{"compound": "VO2", "space_group": "Cmcm, #63", "method": "PBEsol+DMFT", "largest persistent d-electron local moment in the paramagnet [Bohr magnetons]": 1.911, "max. instantaneous d moment [Bohr magnetons]": 2.152}
{"compound": "RhNb3(PO4)6", "space_group": "R3, #146", "system": "holes", "method": "HSE06+SOC", "remark": "The holes are so heavy that they may hop rather than move in bands, which the calculation assumes", "Seebeck coefficient at 600 K and a carrier concentration of 1e+18 cm⁻³ [μV/K]": 754, "Seebeck coefficient at 600 K and a carrier concentration of 1e+19 cm⁻³ [μV/K]": 556, "Seebeck coefficient at 600 K and a carrier concentration of 1e+20 cm⁻³ [μV/K]": 357}
{"compound": "Zn3Al2Te6", "space_group": "R3, #146", "system": "T = 600 K", "method": "r2SCAN+rVV10", "50% thermal conductivity accumulation frequency [cm-1]": 28, "90% thermal conductivity accumulation frequency [cm-1]": 64}
{"compound": "Cu2CoF6", "space_group": "C2/m, #12", "method": "HSE06", "maximum absolute local magnetic moment on Co (atomic-sphere integration) [Bohr magnetons]": 2.63, "maximum absolute local magnetic moment on Cu (atomic-sphere integration) [Bohr magnetons]": 0.81}
{"compound": "Na2PbBiBr8", "space_group": "P2/m, #10", "method": "r2SCAN+rVV10", "atomic volume [Å³/atom]": 32.3}
{"compound": "RbPtNp2S4", "space_group": "Cmcm, #63", "method": "r²SCAN", "principal component of the electric field gradient at the rubidium site [×10²¹ V/m²]": -1.94, "ηQ(Rb)": 0.11, "Rb quadrupolar coupling constant CQ (absolute value) [MHz]": 6.27, "highest zero-field quadrupole resonance frequency of the Rb nuclei [MHz]": 3.14}
{"compound": "SrPd3O4", "space_group": "Pm-3n, #223", "method": "HSE06, intrinsic part, bands filled at 300 K", "spin Hall conductivity (HSE06) [ħ/e S/cm]": 4, "SHC for spin along the spin-current direction (HSE06) [ħ/e S/cm]": 0}
{"compound": "a-Ga0.39Zn0.39In0.22Ox", "method": "r2SCAN+rVV10", "remark": "a learned potential made the glass; this method failed its lab check; its conductivities tend to be low", "vibrational thermal conductivity at 100 K in the Allen–Feldman model [W/(m K)]": 0.458, "vibrational thermal conductivity at 150 K in the Allen–Feldman model [W/(m K)]": 0.588, "vibrational thermal conductivity at 200 K in the Allen–Feldman model [W/(m K)]": 0.674, "vibrational thermal conductivity at 250 K in the Allen–Feldman model [W/(m K)]": 0.733, "vibrational thermal conductivity at 400 K in the Allen–Feldman model [W/(m K)]": 0.823, "vibrational thermal conductivity at 500 K in the Allen–Feldman model [W/(m K)]": 0.850}
{"compound": "SiHF3", "space_group": "Cmc21, #36", "method": "vdW-DF-cx", "calculated electronic band gap [eV]": 8.14}
{"compound": "CaMg2P2", "space_group": "P-3m1, #164", "system": "T = 600 K", "method": "r²SCAN", "grain-interior phonon thermal conductivity parallel to a at 100 nm grain size [W/(m K)]": 3.3, "single-grain lattice thermal conductivity κl (b axis, 100 nm grain) [W/(m K)]": 3.3, "intragrain lattice thermal conductivity along c for a grain size of 100 nm [W/(m K)]": 2.8}
{"compound": "Ga2Ge2O7", "space_group": "C2/c, #15", "method": "HSE06", "calculated minimum direct band gap [eV]": 4.79, "calculated energy gap including spin-orbit interaction [eV]": 4.79}
{"compound": "TlBi3", "space_group": "Im-3m, #229", "method": "r2SCAN+rVV10", "spin polarization of the current (negative for minority spin) [%]": 0.00, "root mean square Fermi velocity [10⁵ m/s]": 13.41, "smallest principal plasma frequency [eV]": 9.12, "bulk resistivity times mean free path, ρ0λ [10⁻¹⁶ Ω m²]": 8.3, "ρλ along the best axis [10⁻¹⁶ Ω m²]": 8.3, "ρλ figure of merit along the least favorable axis [10⁻¹⁶ Ω m²]": 8.3}
{"compound": "Rb3LaO3", "space_group": "Imma, #74", "method": "r²SCAN", "atomic volume [Å³/atom]": 24.0}
{"compound": "monoclinic ZrO2", "system": "Nb-La pair (Nb_Zr–La_Zr)", "method": "HSE06", "binding energy (Fermi level in the middle of the gap, isolated defects minus complex) [eV]": 0.32, "binding energy (Fermi level at the conduction band minimum, isolated defects minus complex) [eV]": -0.07, "binding energy (neutral defects, isolated defects minus complex) [eV]": 3.38}
{"compound": "Ba2P2TeO9", "space_group": "P-1", "system": "interstitial H", "method": "DD-RSH-CAM", "(-1/+1) charge transition level above the VBM [eV]": 4.82, "(-1/+1) charge transition level below the CBM [eV]": 2.27}
{"compound": "La2Ni3P4", "space_group": "P-4m2", "method": "the RPA on the bulk modulus (on r2SCAN's orbitals)", "bulk modulus in the random-phase approximation [GPa]": 131}